Calculated properties

tetragonal Rh₅Sc₂B₂Ge (P4/mbm), substitutional Ti on the Sc site (Ti_{Sc}), substitution level 1/8 by r2SCAN → electronic density of states near the Fermi level (within about 0.4 eV) 0.283 states/eV per atom
monoclinic PtPdZr₁₀ (C2/m) by LDA → electronic density of states near the Fermi level (within about 0.4 eV) 1.270 states/eV per atom
orthorhombic Rh₃Mg₂Si (Cmmm), neutral Si-on-Mg antisite (Si_{Mg}) (next to 2 Mg, 8 Rh and 4 Si), simulation box of 36 atoms by HSE06 → electronic density of states near the Fermi level (within about 0.4 eV) 0.141 states/eV per atom
tetragonal Ga₅CrY (P4/mmm), collinear AFM, moments changing sign from one (110) plane to the next by PBEsol → electronic density of states near the Fermi level (within about 0.4 eV) 0.635 states/eV per atom, max. atomic spin moment m_s 1.715 Bohr magnetons, energy difference ΔE relative to the ferromagnetically initialised solution 217.2 meV per Cr atom
orthorhombic Co₂Ir₃Zn₃ (Pmmn), periodic 2/2 multilayer by r2SCAN → electronic density of states near the Fermi level (within about 0.4 eV) 0.622 states/eV per atom, spin polarization near E_F -11.63 %, max. atomic spin moment m_s 1.767 Bohr magnetons
monoclinic SnAl₇Ir₂Ba₂ (P2/m) by r2SCAN → electronic density of states near the Fermi level (within about 0.4 eV) 0.250 states/eV per atom
trigonal ZnTi₃CN (P3̄m1), neutral Zn-on-Ti antisite (Zn_{Ti}) (next to 3 N), simulation box of 48 atoms by LDA → electronic density of states near the Fermi level (within about 0.4 eV) 0.494 states/eV per atom
Sc6As4TeS (C2/m) by PBEsol → electronic density of states near the Fermi level (within about 0.4 eV) 0.343 states/eV per atom
orthorhombic ScGe₃ (Cmcm), neutral vacancy on the Ge sublattice (V_{Ge}) (site 2 of 3), simulation box of 32 atoms by PBEsol → electronic density of states near the Fermi level (within about 0.4 eV) 0.399 states/eV per atom
cubic FeRu₂Nb (Fm3̄m), neutral Nb-on-Ru antisite (Nb_{Ru}), simulation box of 32 atoms by PBEsol → electronic density of states near the Fermi level (within about 0.4 eV) 0.817 states/eV per atom, spin polarization near E_F -20.25 %, total magnetic moment per cell 33.36 Bohr magnetons, max. atomic spin moment m_s 3.112 Bohr magnetons
monoclinic ordered Hf₀.₂₅Zr₀.₂₅Ti₀.₅Te₂ (P2/m), periodic 2/2 multilayer by r2SCAN-L → electronic density of states near the Fermi level (within about 0.4 eV) 0.427 states/eV per atom
monoclinic Sn₂NbZrTe₈ (Pm) by r2SCAN+D3(BJ) → electronic density of states near the Fermi level (within about 0.4 eV) 0.421 states/eV per atom
tetragonal Cr₂La₃N₆ (I4/mmm), collinear AFM, moments changing sign from one (110) plane to the next by PBEsol → electronic density of states near the Fermi level (within about 0.4 eV) 0.608 states/eV per atom, max. atomic spin moment m_s 0.219 Bohr magnetons, energy difference ΔE relative to the ferromagnetically initialised solution 0.42 meV per Cr atom
La3AuGa3Ge2 (P31m), Cd substituting for Au, 1 in 6 by HISS → electronic density of states near the Fermi level (within about 0.4 eV) 0.347 states/eV per atom
Fe5Ag4Ni (Pmmm) by r2SCAN → electronic density of states near the Fermi level (within about 0.4 eV) 0.651 states/eV per atom, spin polarization near E_F -60.76 %, max. atomic spin moment m_s 3.047 Bohr magnetons
trigonal SnMo₃S₆Se₂ (P3m1) by r2SCAN+D3(BJ)-ATM+SOC → electronic density of states near the Fermi level (within about 0.4 eV) 0.059 states/eV per atom
hexagonal Mo₃K₂As₃ (P6̄m2), substitutional vanadium on the Mo site (site 2 of 2), substitution level 1/12 by r2SCAN+SOC → electronic density of states near the Fermi level (within about 0.4 eV) 0.461 states/eV per atom
orthorhombic V₂NiO₆ (Cmmm) by PBEsol → electronic density of states near the Fermi level (within about 0.4 eV) 0.414 states/eV per atom, spin polarization near E_F 12.10 %, max. atomic spin moment m_s 0.861 Bohr magnetons
Ti3Al (I4/mmm), Zn substituting for Al, 1 in 9 by r2SCAN → electronic density of states near the Fermi level (within about 0.4 eV) 0.994 states/eV per atom
trigonal Ta₂FeBa₃O₉ (P3̄m1), neutral Fe-on-Ta antisite (Fe_{Ta}), simulation box of 30 atoms by r2SCAN → electronic density of states near the Fermi level (within about 0.4 eV) 0.033 states/eV per atom, spin polarization near E_F -0.77 %, total magnetic moment per cell 15 Bohr magnetons, max. atomic spin moment m_s 4.058 Bohr magnetons
Pt3Sn2Pb (R32) by HSE06 → electronic density of states near the Fermi level (within about 0.4 eV) 0.330 states/eV per atom
tetragonal Pt₁₀SnTiP₂ (I4/mmm) by LAK → electronic density of states near the Fermi level (within about 0.4 eV) 0.471 states/eV per atom
tetragonal Co₃MoNb₂Ti₂ (P4mm), periodic 2/2 multilayer by MS-B86bl → electronic density of states near the Fermi level (within about 0.4 eV) 0.680 states/eV per atom, spin polarization near E_F 35.84 %, max. atomic spin moment m_s 1.483 Bohr magnetons
tetragonal MoGeO₄ (I4₁md) by SCAN+rVV10 → electronic density of states near the Fermi level (within about 0.4 eV) 0.146 states/eV per atom, spin polarization near E_F 95.64 %, max. atomic spin moment m_s 1.765 Bohr magnetons
Sc3ZnN2 (P63/mmc), Cd substituting for Zn, 1 in 8 by r2SCAN → electronic density of states near the Fermi level (within about 0.4 eV) 0.463 states/eV per atom
trigonal Bi₂CuZr₆ (P31m), substitutional Sb on the Bi site (Sb_{Bi}), substitution level 1/6 by HSE06 → electronic density of states near the Fermi level (within about 0.4 eV) 0.587 states/eV per atom
trirutile WCr₂O₆ by PBEsol (remark: not the ground state) → electronic density of states near the Fermi level (within about 0.4 eV) 0.222 states/eV per atom, spin polarization near E_F 67.19 %, max. atomic spin moment m_s 2.416 Bohr magnetons; vs measured: ordered moment 2.14 μB (for Cr, 4.2 K)
orthorhombic GaCr₃C (Cmcm), neutral vacancy on the Ga sublattice (V_{Ga}), simulation box of 30 atoms by optPBE-vdW (remark: doubtful: the cells may be in different spin or electronic states, so their differences needn't come from the stated change) → electronic density of states near the Fermi level (within about 0.4 eV) 0.984 states/eV per atom
TaFe4Zn (F-43m), neutral Ta vacancy, 24-atom cell by r2SCAN → electronic density of states near the Fermi level (within about 0.4 eV) 0.667 states/eV per atom, spin polarization near E_F -20.40 %, total magnetic moment per cell 32.84 Bohr magnetons, max. atomic spin moment m_s 2.410 Bohr magnetons
orthorhombic SnW₃Se₄Te₄ (Pmm2), using the W₃VSe₄Te₄ cell parameters by rev-vdW-DF2 → electronic density of states near the Fermi level (within about 0.4 eV) 0.381 states/eV per atom
MgLaNi4 (F-43m), Cd substituting for Mg, 1 in 4 by LDA → electronic density of states near the Fermi level (within about 0.4 eV) 0.840 states/eV per atom
tetragonal ordered Sr₀.₂₅Ca₀.₇₅RhSn (I4mm) by r2SCAN+D3(BJ)-ATM → electronic density of states near the Fermi level (within about 0.4 eV) 0.618 states/eV per atom, ΔE_mix vs. P4/nmm SrRhSn and P4/nmm CaRhSn 5.218 meV per atom